{"formula": "Ca2CoNpO6", "sg": "P21/c", "xc": "r2SCAN+U", "magnitude of the Co quadrupole coupling constant [MHz]": 98.4, "position of the highest-frequency peak in the cobalt NQR spectrum [MHz]": 20.9}
{"formula": "Mn₃Sn", "sg": "P6₃/mmc", "xc": "PBEsol", "ρ [g/cm3]": 8.883, "average distance from each atom to its closest neighbor [Å]": 2.494, "a [Å]": 5.368, "c [Å]": 4.248, "mean distance d_avg of the 12 nearest atoms from the Sn site [Å]": 2.703}
{"formula": "C₁₃H₉NOS", "sg": "P2₁", "xc": "r2SCAN+rVV10", "Vzz at the O nucleus [×10²¹ V/m²]": -16.9, "η of the EFG at O": 0.05, "magnitude of the O quadrupole coupling constant [MHz]": 10.4, "position of the highest-frequency peak in the oxygen NQR spectrum [MHz]": 3.13, "Vzz at the N nucleus [×10²¹ V/m²]": -9.12, "η of the EFG at N": 0.05}
{"formula": "Ta₂FePd₉", "sg": "P4/mmm", "xc": "r2SCAN", "Vzz at the Ta nucleus [×10²¹ V/m²]": 0.95, "η of the EFG at Ta": 0.28, "magnitude of the Ta quadrupole coupling constant [MHz]": 72.6, "position of the highest-frequency peak in the tantalum NQR spectrum [MHz]": 15.4, "Vzz at the Fe nucleus [×10²¹ V/m²]": 13.4, "η of the EFG at Fe": 0.11}
{"formula": "Ga₃Al₂AsSb₄", "sg": "Imm2", "case": "-0.75% uniaxial strain along [010]", "xc": "GW (G0W0@HSE06)", "computed band gap Eg [eV]": 1.26}
{"formula": "ScTa2Ru3", "sg": "P4/mmm", "xc": "r2SCAN", "total spin moment (SOC included) [μB per formula unit]": 0.26}
{"formula": "SnO1.262S0.738", "sg": "P42/mnm", "case": "random alloy", "xc": "r2SCAN", "remark": "The cell didn't keep the structure that is given, since its atoms moved up to 1.6 Å from their sites, so its values are those of a distorted form", "mixing energy [meV/atom]": 197.8, "regular-solution interaction parameter [eV per shared site]": 1.274, "ρ [g/cm3]": 5.43, "excess volume over the linear Vegard interpolation between end members [%]": 5.5}
{"formula": "Ti₃NbPt₁₂", "sg": "P4/mmm", "xc": "r2SCAN", "volume per atom [Å³/atom]": 15.2}
{"formula": "Mg₃BeSe₂Te₂", "sg": "R3m", "xc": "PBEsol", "remark": "without LO-TO splitting", "highest-frequency Γ mode without LO–TO splitting [cm-1]": 465}
{"formula": "SrMn₃P₂", "sg": "C2/m", "xc": "r2SCAN", "largest sphere-integrated spin magnetic moment [μ_B]": 3.54}
{"formula": "Rb3MnCl5", "sg": "I4/mcm", "xc": "r2SCAN+U+rVV10", "NN Mn–Cl separation [Å]": 2.35, "NN Rb–Cl separation [Å]": 3.19}
{"formula": "Fe(BF4)F", "sg": "C2/c", "xc": "r2SCAN+U shifted to the HSE06 gap", "RI (long-wavelength limit)": 1.39, "electronic dielectric constant": 1.92, "refractive index at 589 nm": 1.39, "optical anisotropy Δn in the long-wavelength limit": 0.032, "birefringence at a wavelength of 589 nm": 0.035, "Abbe number Vd": 89}
{"formula": "La₂MgIr₃Al₄", "sg": "P4̄m2", "xc": "r2SCAN", "3p-projected electron count per Al site in the occupied bands": 2.2, "mean energy of the filled aluminum 3p states measured from the Fermi level [eV]": -3.11}
{"formula": "BaScCuS₃", "sg": "Cmcm", "xc": "r2SCAN", "lowest optical phonon frequency at Γ (imaginary shown as negative) [cm-1]": 65.21, "isotropic average of the lattice thermal conductivity tensor at room temperature [W/(m K)]": 3.147, "direction-averaged lattice contribution to the thermal conductivity at room temperature with every element isotopically pure [W/(m K)]": 3.168}
{"formula": "Ag8TiS6", "sg": "Pmn21", "xc": "r2SCAN", "me* (DOS) [m_0]": 0.35, "conduction-band effective DOS at room temperature [cm⁻³]": 5.1e+18, "CB1–CB2 separation [eV]": 0.41, "hole effective mass [m_0]": 2.3, "valence-band density-of-states effective mass [m_0]": 6.3, "VB effective density of states at room temperature [cm⁻³]": 3.9e+20}
{"formula": "Rh₂Pt₅", "sg": "C2/m", "xc": "r2SCAN", "closest Pt–Pt contact distance [Å]": 2.73, "NN Rh–Pt separation [Å]": 2.73}